DFT results

r²SCAN gives Na2TlBi in No. 225 a conventional cell volume of 447.2 Å³ and a number of atoms in the cell of 16.

r²SCAN gives CaLaMg4Pt2 in Amm2 a unit cell volume (Z = 2) of 369.3 Å³ and a volume per atom of 23.08 Å³.

r²SCAN gives CoRhPd4 in No. 12 a cell volume V of 343.0 Å³ and a number of atoms in the cell of 24.

MACE-MPA-0+D3(BJ) (machine-learned potential) gives CSe2 (carbon diselenide) in No. 136 a cell volume (Z = 2) of 171.4 Å³.

HSE06+D3 gives Pb2CdI6 in P-31m a conventional cell volume of 379.1 Å³ and a number of formula units Z of 1.

r2SCAN+rVV10 predicts that MnNiP in P4/nmm has a cell volume V (6 atoms) of 72.36 Å³.

r²SCAN gives CoPt2Cu in No. 139 a volume of the conventional unit cell of 107.7 Å³, a number of formula units Z of 2 and a volume per atom of 13.46 Å³.

r²SCAN predicts that AgCu2F4 in No. 15 has a unit-cell volume of 349.7 Å³, a number of formula units Z of 4 and a volume per atom of 12.49 Å³.

PBEsol predicts that Y4Ga2SnGe3 in Cm has a unit-cell volume of 436.8 Å³ and a number of formula units Z of 2.

r²SCAN gives KNbO3 (potassium niobate) in No. 221 a unit cell volume of 63.80 Å³ and a number of atoms in the cell of 5.

r²SCAN predicts that ThPtIn in P-62m has a unit cell volume (Z = 3) of 209.6 Å³.

r2SCAN+rVV10 predicts that BaCaHgBi2 in No. 36 has a volume of the conventional unit cell of 682.8 Å³ and a number of formula units Z of 4.

PBEsol gives HfRuPdGa in I-4m2 a unit cell volume (Z = 2) of 122.7 Å³.

PET-MAD-S 1.6 (machine-learned potential) predicts that ScHfRuIn in No. 99 (remark: doubtful: it relaxed to a cell whose proportions differ from the given one's by over 8%) has a cell volume V of 79.36 Å³ and a number of atoms in the cell of 4.

PBEsol gives La2ScAlO6 in No. 187 a unit-cell volume of 173.6 Å³ and a number of formula units Z of 1.

PET-OMat-S (machine-learned potential) predicts that Hf3TiC2Si2 in No. 156 has a unit cell volume of 120.1 Å³ and a number of formula units Z of 1.

r2SCAN+rVV10 gives K2TcO3F3 in No. 156 a unit-cell volume (Z = 1) of 128.0 Å³.

CHGNet 0.3.0 (machine-learned potential) gives NiGaF6 in No. 148 a unit cell volume (hexagonal axes) of 297.2 Å³ and a number of formula units Z of 3.

PBEsol predicts that RuCuAl2 in No. 123 has a conventional cell volume (Z = 1) of 52.28 Å³.

rigid-ion Morse (force field) gives Al2SiO5 in No. 15 a unit cell volume of 271.6 Å³ and a number of formula units Z of 4.

r²SCAN predicts that ZnSnSi2O6 in No. 15 has a unit-cell volume of 531.6 Å³ and a number of formula units Z of 4.

r²SCAN predicts that Li2CdRuF8 in Cmmm has a unit-cell volume (Z = 2) of 291.1 Å³.

r²SCAN predicts that Tl2Pb7S10 in P-3m1 has a unit-cell volume of 519.6 Å³, a number of atoms in the cell of 19 and a volume per atom of 27.35 Å³.

LDA gives Ag (silver) a cell volume V of 65.27 Å³ and a number of atoms in the cell of 4.